Y2W2O7 (#12); r2SCAN+U; Curie Weiss temperature: 4.5 K
Na4AgTeO6 (#15); r²SCAN; Curie Weiss temperature: 2.1 K
K2CuCl2F2 (#64); r2SCAN+U; Curie Weiss temperature: 21 K
Ca2ZnMnO5 (Cmc21); r2SCAN+U; Curie Weiss temperature: 98 K
ZrTi3Co2 (Cmcm); r²SCAN; Curie Weiss temperature: 63 K
NiRh3 (#47); r²SCAN; Curie Weiss temperature: 241 K
TiNbV (P4/nmm); r²SCAN (remark: The state that began with all its spins parallel has moments of quite other sizes, and lies 88 meV per spin above this order in r2SCAN, which is far less than in the model. So its spins don't follow the model, and none of these values can be relied on); Curie Weiss temperature: -2040 K
MgMn5Br12 (#12); r2SCAN+U+rVV10; Curie Weiss temperature: 2.7 K
C10H10MnN8O6 (#2); r2SCAN+rVV10; Curie Weiss temperature: -0.31 K
RbMnRhCl6 (#149); r2SCAN+U+rVV10; Curie Weiss temperature: 0.24 K
Sc5Sn2 (#15); r²SCAN; Curie Weiss temperature: 176 K
Y2Co2In2C (#12); r²SCAN (remark: The state that began with all its spins parallel has lost its moments, and lies 43 meV per spin above this order in r2SCAN, which is far less than parallel spins do in the model. So its spins don't follow the model, and none of these values can be relied on); Curie Weiss temperature: -412 K